1. Sn5C3Ge2 [R3m]: PET-OMAD-S (machine-learned potential) volume of the conventional unit cell (hexagonal axes, 30 atoms) 608.4 Å³, volume per atom 20.28 Å³
2. Sc2NiAs [Amm2]: r2SCAN+rVV10 cell volume V (Z = 2) 139.9 Å³
3. Ag3Cd2AsO6 [C2/m]: HSE unit cell volume (24 atoms) 339.3 Å³
4. CrCuRbN₂ [No. 115]: GGA-PBEsol cell volume (5 atoms) 78.24 Å³